Computed values

| Compound | Space group | Functional | Net moment [μB/formula unit] |
|---|---|---|---|
| VW4S6Se4 | P3m1 | DFT-LDA | 0.35 |